formula; space group; functional; remark; result
Mg2Ni3O8; C2/m, No. 12; HSE06; -; "unit cell volume (26 atoms) 249.0 Å³; volume per atom 9.578 Å³"
LiMn2S3; Cmc21, No. 36; r2SCAN; -; volume of the unit cell (Z = 4) 496.1 Å³
CaO6SrTiZr; P4/n, No. 85; MACE-MPA-0 (machine-learned potential); -; "cell volume 259.0 Å³; number of formula units Z 2; volume per atom 12.95 Å³"
ordered VI0.25Br1.75; P3m1, No. 156; MACE-MPA-0+D3(BJ) (machine-learned potential); not the ground state; "cell volume V 314.3 Å³; number of atoms in the cell 12"
ilmenite-type magnesium metagermanate; R-3, No. 148; optPBE-vdW; -; "cell volume (hexagonal axes, Z = 6) 302.2 Å³; volume per atom 10.07 Å³"
Fe6Hf2Sn3Ti; Immm, No. 71; HISS; -; unit cell volume (Z = 2) 334.7 Å³
NiRu4Si5; C2/m, No. 12; N12; -; "volume of the conventional unit cell (Z = 2) 246.8 Å³; volume per atom 12.34 Å³"
CuIn4Mn; I422, No. 97; PBEsol; not the ground state; "unit cell volume (12 atoms) 235.4 Å³; volume per atom 19.61 Å³"
CdSiP2; Pna21; r2SCAN; -; "volume of the unit cell 341.0 Å³; number of formula units Z 4"
Tc3B4C; P-6m2; r2SCAN; -; "cell volume 73.20 Å³; number of formula units Z 1"
cubic perovskite BaMoO3; Pm-3m; r2SCAN; -; cell volume (Z = 1) 65.88 Å³
molybdenite (molybdenum disulfide); P63/mmc, No. 194; r2SCAN+rVV10; -; cell volume (6 atoms) 109.3 Å³
LaRh3Pd2; P6/mmm; r2SCAN; -; unit cell volume (6 atoms) 106.1 Å³
PdS3Si; C2/m, No. 12; rev-vdW-DF2; -; unit cell volume (Z = 4) 415.0 Å³
fcc palladium; -; r2SCAN; -; "cell volume 59.96 Å³; number of atoms in the cell 4; volume per atom 14.99 Å³"
CoFe4Mn2Pd; I4/mmm, No. 139; PBEsol; doubtful; "unit cell volume 176.9 Å³; number of atoms in the cell 16"